r2SCAN gives Ti2Fe7 in Fmmm (remark: doubtful) a magnetic moment of 1.6 μB per atom.